First-principles data

PBEsol gives Ba5SnS6 in C2/m (+1.5% biaxial strain in the (100) plane) a strain energy of 2.762 meV atom⁻¹ and an average in-plane stress (σxx + σyy)/2 (tensile > 0) of 1.002 GPa. r²SCAN with HSE06 band edges predicts that S on F's site in SrLa2S2F4 in I4/mmm (in the growth that favours it most) has a formation energy E_f of the defect with charge +1 for a Fermi level at the top of the valence band of 0.85 eV, a formation energy E_f of the defect with charge 0 for a Fermi level at the top of the valence band of 1.81 eV and a formation energy E_f of the defect with charge -1 for a Fermi level at the top of the valence band of 3.07 eV.